DFT results

K2CaSb4O12 [R-3] by DFT (r2SCAN) → cell volume V (hexagonal axes, Z = 3) 819.7 Å³, volume per atom 14.38 Å³
GeHgSe [Pmn21, #31] by DFT-LDA → unit cell volume 140.5 Å³, number of formula units Z 2
O5TiW [Amm2, #38] by PET-MAD-S 1.6 (machine-learned potential) → conventional cell volume 180.3 Å³, number of formula units Z 2
CsO4PbV [Pnma, #62] by DFT (r2SCAN) → cell volume (Z = 4) 517.2 Å³
BaScSi [P4/nmm, #129] by revTPSS → cell volume 171.5 Å³, number of atoms in the cell 6, volume per atom 28.59 Å³
Au4Hf2Pd3 [C2/m, #12] by hybrid DFT (HSE06) → unit cell volume 305.1 Å³, number of formula units Z 2, volume per atom 16.95 Å³
SbScY [P4/nmm, #129] by WC → volume of the unit cell 149.3 Å³, number of atoms in the cell 6, volume per atom 24.89 Å³
ordered Hf0.5Zr0.5N [C2/m, #12] by PET-MAD-S 1.6 (machine-learned potential) → cell volume V 190.4 Å³, number of atoms in the cell 16